First-principles data

At the r²SCAN+rVV10 level, hexagonal Eu5Bi3 (space group P6_3/mcm) shows an absorptance averaged over the solar spectrum in the opaque limit of 62 %, a T_vis of a 10 nm film of 35 %, a hyperbolic window width of 0.00 eV and a mean imaginary part of the interband dielectric function from 800 to 2500 nm of 10.
At the r2SCAN level, trigonal LaGaSn (space group P3m1) shows an absorptance averaged over the solar spectrum in the opaque limit of 47 %, a T_vis of a 10 nm film of 22 %, a hyperbolic window width of 0.00 eV and a mean imaginary part of the interband dielectric function from 800 to 2500 nm of 33.
At the r2SCAN level, BaAl2Si2 (space group Pnma) shows an absorptance averaged over the solar spectrum in the opaque limit of 53 %, a T_vis of a 10 nm film of 15 %, a hyperbolic window width of 0.00 eV and a mean imaginary part of the interband dielectric function from 800 to 2500 nm of 4.4.
According to r2SCAN, Ba2Zn3Sb2O2 (space group I4/mmm) has an absorptance averaged over the solar spectrum in the opaque limit of 67 %, a T_vis of a 10 nm film of 49 %, a hyperbolic window width of 0.00 eV and a mean imaginary part of the interband dielectric function from 800 to 2500 nm of 1.1.
At the r2SCAN level, stannite Cu2CdSnSe4 (space group I-42m) shows an absorptance averaged over the solar spectrum in the opaque limit of 71 %, a T_vis of a 10 nm film of 61 %, a hyperbolic window width of 0.00 eV and a mean imaginary part of the interband dielectric function from 800 to 2500 nm of 5.2.
At the r2SCAN level, Ba2Rh4Si5 (space group Cmcm) shows an absorptance averaged over the solar spectrum in the opaque limit of 51 %, a T_vis of a 10 nm film of 24 %, a hyperbolic window width of 0.00 eV and a mean imaginary part of the interband dielectric function from 800 to 2500 nm of 21.
According to r²SCAN+rVV10, orthorhombic La4BiAs3 (space group Pmmm) has an absorptance averaged over the solar spectrum in the opaque limit of 64 %, a T_vis of a 10 nm film of 46 %, a hyperbolic window width of 0.00 eV and a mean imaginary part of the interband dielectric function from 800 to 2500 nm of 10.
According to r²SCAN+rVV10, monoclinic Tl4Sn5Sb8Se24 (space group C2/m) has an absorptance averaged over the solar spectrum in the opaque limit of 60 %, a T_vis of a 10 nm film of 29 %, a hyperbolic window width of 0.00 eV and a mean imaginary part of the interband dielectric function from 800 to 2500 nm of 4.2.
At the r²SCAN+rVV10 level, PaHCl2 (space group P63/mmc) shows an absorptance averaged over the solar spectrum in the opaque limit of 75 %, a T_vis of a 10 nm film of 93 %, a hyperbolic window width of 0.07 eV and a mean imaginary part of the interband dielectric function from 800 to 2500 nm of 9.7.
According to r2SCAN, orthorhombic LaCeVN4 (space group Cmcm) has an absorptance averaged over the solar spectrum in the opaque limit of 61 %, a T_vis of a 10 nm film of 35 %, a hyperbolic window width of 0.00 eV and a mean imaginary part of the interband dielectric function from 800 to 2500 nm of 7.3.
According to r2SCAN, cubic Sr2AmVO6 (space group Fm-3m) has an absorptance averaged over the solar spectrum in the opaque limit of 75 %, a T_vis of a 10 nm film of 93 % and a mean imaginary part of the interband dielectric function from 800 to 2500 nm of 9.2.
According to r²SCAN+rVV10, monoclinic AgInTiTe3 (space group P2_1/m) has an absorptance averaged over the solar spectrum in the opaque limit of 55 %, a T_vis of a 10 nm film of 26 %, a hyperbolic window width of 0.00 eV and a mean imaginary part of the interband dielectric function from 800 to 2500 nm of 13.
At the r²SCAN+rVV10 level, CuHg2GaSe4 (space group I-42m) shows an absorptance averaged over the solar spectrum in the opaque limit of 69 %, a T_vis of a 10 nm film of 46 %, a hyperbolic window width of 0.00 eV and a mean imaginary part of the interband dielectric function from 800 to 2500 nm of 3.3.